{"formula": "orthorhombic BiNiO3", "sg": "Pnma", "xc": "PBEsol+DMFT", "remark": "doubtful: the result may owe much to the strain of another method's geometry", "largest lasting magnetic moment of any d shell in the paramagnetic regime [Bohr magnetons]": 0.649, "maximum equal-time d-shell moment [Bohr magnetons]": 1.389, "quasiparticle mass renormalisation": 2.602}
{"formula": "Ag3Ti2", "sg": "C2/m", "xc": "PBEsol+DMFT", "largest lasting magnetic moment of any d shell in the paramagnetic regime [Bohr magnetons]": 0.738, "maximum equal-time d-shell moment [Bohr magnetons]": 1.817, "quasiparticle mass renormalisation": 1.639}
{"formula": "CoTi4Zr", "sg": "P4/mmm", "xc": "PBEsol+DMFT", "largest lasting magnetic moment of any d shell in the paramagnetic regime [Bohr magnetons]": 0.278, "maximum equal-time d-shell moment [Bohr magnetons]": 1.664}
{"formula": "MnO6PbTe", "sg": "P312", "case": "neutral oxygen vacancy (VO), 27-atom host supercell", "xc": "PBEsol+DMFT", "remark": "not the ground state", "largest lasting magnetic moment of any d shell in the paramagnetic regime [Bohr magnetons]": 3.036, "maximum equal-time d-shell moment [Bohr magnetons]": 3.238}
{"formula": "Al7Ti", "sg": "Fm-3m", "xc": "PBEsol+DMFT", "largest lasting magnetic moment of any d shell in the paramagnetic regime [Bohr magnetons]": 0.264, "maximum equal-time d-shell moment [Bohr magnetons]": 1.704}
{"formula": "AgCu4Pt2Ru", "sg": "R-3m", "xc": "PBEsol+DMFT", "largest lasting magnetic moment of any d shell in the paramagnetic regime [Bohr magnetons]": 0.848, "maximum equal-time d-shell moment [Bohr magnetons]": 1.699, "quasiparticle mass renormalisation": 1.452}
{"formula": "CrSeI", "sg": "P21/m", "xc": "PBEsol+DMFT", "largest lasting magnetic moment of any d shell in the paramagnetic regime [Bohr magnetons]": 3.293, "maximum equal-time d-shell moment [Bohr magnetons]": 3.493}
{"formula": "AsCaNi2Si", "sg": "I4mm", "xc": "PBEsol+DMFT", "largest lasting magnetic moment of any d shell in the paramagnetic regime [Bohr magnetons]": 0.071, "maximum equal-time d-shell moment [Bohr magnetons]": 0.965, "quasiparticle mass renormalisation": 1.233}
{"formula": "CrMnO8Sb2", "sg": "Cmmm", "case": "+1.5% shear deformation between [010] and [100]", "xc": "PBEsol+DMFT", "largest lasting magnetic moment of any d shell in the paramagnetic regime [Bohr magnetons]": 3.880, "maximum equal-time d-shell moment [Bohr magnetons]": 3.952}
{"formula": "fcc Ru", "xc": "PBEsol+DMFT", "largest lasting magnetic moment of any d shell in the paramagnetic regime [Bohr magnetons]": 0.143, "maximum equal-time d-shell moment [Bohr magnetons]": 1.597, "quasiparticle mass renormalisation": 1.223}
{"formula": "Al2MnV", "sg": "P4/mmm", "xc": "PBEsol+DMFT", "largest lasting magnetic moment of any d shell in the paramagnetic regime [Bohr magnetons]": 2.314, "maximum equal-time d-shell moment [Bohr magnetons]": 2.783}
{"formula": "Cu4NiPdZn6", "sg": "I4/mmm", "xc": "PBEsol+DMFT", "largest lasting magnetic moment of any d shell in the paramagnetic regime [Bohr magnetons]": 0.080, "maximum equal-time d-shell moment [Bohr magnetons]": 0.875, "quasiparticle mass renormalisation": 1.090}
{"formula": "Hf4N4Nb", "sg": "I4/m", "case": "at 20 GPa", "xc": "PBEsol+DMFT", "largest lasting magnetic moment of any d shell in the paramagnetic regime [Bohr magnetons]": 0.100, "maximum equal-time d-shell moment [Bohr magnetons]": 1.652, "quasiparticle mass renormalisation": 1.042}
{"formula": "Pd9NiAg2", "sg": "P4/mmm", "xc": "PBEsol+DMFT", "largest lasting magnetic moment of any d shell in the paramagnetic regime [Bohr magnetons]": 0.861, "maximum equal-time d-shell moment [Bohr magnetons]": 1.052}
{"formula": "NiO4V", "sg": "C2/m", "xc": "PBEsol+DMFT", "largest lasting magnetic moment of any d shell in the paramagnetic regime [Bohr magnetons]": 0.862, "maximum equal-time d-shell moment [Bohr magnetons]": 1.448, "quasiparticle mass renormalisation": 2.997}
{"formula": "MoNi3", "sg": "P63/mmc", "xc": "PBEsol+DMFT", "largest lasting magnetic moment of any d shell in the paramagnetic regime [Bohr magnetons]": 0.242, "maximum equal-time d-shell moment [Bohr magnetons]": 1.799, "quasiparticle mass renormalisation": 1.338}
{"formula": "TlNiScF6", "sg": "P312", "xc": "PBEsol+DMFT", "largest lasting magnetic moment of any d shell in the paramagnetic regime [Bohr magnetons]": 1.931, "maximum equal-time d-shell moment [Bohr magnetons]": 1.949}
{"formula": "AsAuC2Mn4 (11-20) surface", "sg": "P-6m2", "case": "film 4.4 angstroms in thickness", "xc": "PBEsol+DMFT", "largest lasting magnetic moment of any d shell in the paramagnetic regime [Bohr magnetons]": 3.355, "maximum equal-time d-shell moment [Bohr magnetons]": 3.563}
{"formula": "ordered Pd4Te0.5Se0.5", "sg": "C2", "case": "+1% (001) biaxial strain", "xc": "PBEsol+DMFT", "largest lasting magnetic moment of any d shell in the paramagnetic regime [Bohr magnetons]": 0.040, "maximum equal-time d-shell moment [Bohr magnetons]": 0.707, "quasiparticle mass renormalisation": 1.083}
{"formula": "Ni4SnSb", "sg": "P4mm", "xc": "PBEsol+DMFT", "largest lasting magnetic moment of any d shell in the paramagnetic regime [Bohr magnetons]": 0.085, "maximum equal-time d-shell moment [Bohr magnetons]": 0.980, "quasiparticle mass renormalisation": 1.427}
{"formula": "GaIrTiZn", "sg": "F-43m", "xc": "PBEsol+DMFT", "largest lasting magnetic moment of any d shell in the paramagnetic regime [Bohr magnetons]": 0.000, "maximum equal-time d-shell moment [Bohr magnetons]": 1.609}
{"formula": "CrMo2N4Ru", "sg": "P-3m1", "xc": "PBEsol+DMFT", "largest lasting magnetic moment of any d shell in the paramagnetic regime [Bohr magnetons]": 0.835, "maximum equal-time d-shell moment [Bohr magnetons]": 2.065, "quasiparticle mass renormalisation": 1.490}
{"formula": "Cr2IrRhZr4", "sg": "P4/mmm", "case": "at the lattice parameters of Nb4Cr2IrRh", "xc": "PBEsol+DMFT", "largest lasting magnetic moment of any d shell in the paramagnetic regime [Bohr magnetons]": 0.534, "maximum equal-time d-shell moment [Bohr magnetons]": 1.988, "quasiparticle mass renormalisation": 1.321}
{"formula": "Mg2NiN2", "sg": "Fmmm", "xc": "PBEsol+DMFT", "largest lasting magnetic moment of any d shell in the paramagnetic regime [Bohr magnetons]": 0.354, "maximum equal-time d-shell moment [Bohr magnetons]": 1.111, "quasiparticle mass renormalisation": 1.559}
{"formula": "N3Nb2Ti", "sg": "P-6m2", "xc": "PBEsol+DMFT", "largest lasting magnetic moment of any d shell in the paramagnetic regime [Bohr magnetons]": 0.200, "maximum equal-time d-shell moment [Bohr magnetons]": 1.570}
{"formula": "HfMoSi", "sg": "Ima2", "xc": "PBEsol+DMFT", "largest lasting magnetic moment of any d shell in the paramagnetic regime [Bohr magnetons]": 0.119, "maximum equal-time d-shell moment [Bohr magnetons]": 1.762, "quasiparticle mass renormalisation": 1.089}
{"formula": "AgInMgRu", "sg": "P-42m", "xc": "PBEsol+DMFT", "largest lasting magnetic moment of any d shell in the paramagnetic regime [Bohr magnetons]": 0.211, "maximum equal-time d-shell moment [Bohr magnetons]": 1.429, "quasiparticle mass renormalisation": 1.200}
{"formula": "AgCr3O8", "sg": "C2/m", "xc": "PBEsol+DMFT", "largest lasting magnetic moment of any d shell in the paramagnetic regime [Bohr magnetons]": 2.741, "maximum equal-time d-shell moment [Bohr magnetons]": 2.951}
{"formula": "Ta2Nb2CN3", "sg": "P-3m1", "xc": "PBEsol+DMFT", "largest lasting magnetic moment of any d shell in the paramagnetic regime [Bohr magnetons]": 0.068, "maximum equal-time d-shell moment [Bohr magnetons]": 1.645}
{"formula": "Co7Fe5", "sg": "P3m1", "xc": "PBEsol+DMFT", "largest lasting magnetic moment of any d shell in the paramagnetic regime [Bohr magnetons]": 1.226, "maximum equal-time d-shell moment [Bohr magnetons]": 2.159}
{"formula": "CuNb2O6", "case": "(100) thin film, around 11 Å in thickness, indices relative to the ordered structure's axes, outermost O exchanged for Se", "xc": "PBEsol+DMFT", "largest lasting magnetic moment of any d shell in the paramagnetic regime [Bohr magnetons]": 0.852, "maximum equal-time d-shell moment [Bohr magnetons]": 1.470}
{"formula": "Ti4GeSiC2", "sg": "P-6m2", "xc": "PBEsol+DMFT", "largest lasting magnetic moment of any d shell in the paramagnetic regime [Bohr magnetons]": 0.083, "maximum equal-time d-shell moment [Bohr magnetons]": 1.564, "quasiparticle mass renormalisation": 1.101}